ordered Ga₀.₂₅Al₀.₇₅N [#160] | CHGNet 0.3.0+D3(BJ) (machine-learned potential) | volume of the unit cell (hexagonal axes) 256.7 Å³ | number of atoms in the cell 24 | volume per atom 10.70 Å³
Ir₂Ba₃O₉ [#194] | HSE06 | volume of the unit cell 410.2 Å³ | number of atoms in the cell 28
Ag2CoAl3 [P4/mmm] | r2SCAN | volume of the unit cell (Z = 1) 87.27 Å³ | volume per atom 14.54 Å³
KBe2BO3F2 [R-3c] | SevenNet-0 (machine-learned potential) | volume of the unit cell (hexagonal axes, 54 atoms) 664.1 Å³ | volume per atom 12.30 Å³
CrSbTe [P21/c] | r²SCAN+rVV10 | volume of the unit cell 299.5 Å³ | number of formula units Z 4
cyanospinel K₂ZnC₄N₄ | revTPSS | volume of the unit cell (88 atoms) 2042 Å³
ordered Si₀.₅Ge₀.₅ [#194] | r2SCAN | volume of the unit cell (4 atoms) 71.17 Å³ | volume per atom 17.79 Å³
CaAu10Al2 [Fmmm] | r2SCAN | volume of the unit cell 977.1 Å³ | number of atoms in the cell 52 | volume per atom 18.79 Å³
Al₃ScO₆ [#146] | rigid-ion Morse (force field) | volume of the unit cell (hexagonal axes) 276.5 Å³ | number of formula units Z 3
Ga₂SiSe [#122] | MACE-MPA-0 (machine-learned potential) | volume of the unit cell 377.4 Å³ | number of formula units Z 4 | volume per atom 23.59 Å³
Cu₅Pt₂Ge [#55] | r2SCAN | volume of the unit cell 206.2 Å³ | number of atoms in the cell 16
cubic Laves phase Al₂La | r2SCAN | volume of the unit cell 537.5 Å³ | number of formula units Z 8
Ba3(BO3)P [P63/mmc] | r²SCAN+rVV10 | volume of the unit cell (16 atoms) 352.6 Å³
CuIr₂ [#139] | HSE06 | volume of the unit cell (Z = 2) 81.24 Å³
MoNiCuAl [Pmmm] | PBEsol | volume of the unit cell (4 atoms) 51.36 Å³
VMgI₃Br [#12] | HSE06+D3(BJ) | volume of the unit cell (Z = 4) 719.2 Å³